{"compound": "TiNb2S4 (titanium niobium sulfide)", "space_group": "C2/m", "method": "HSE06 hybrid DFT", "magnitude of the largest Ti magnetic moment within atomic spheres [μ_B]": 0.79}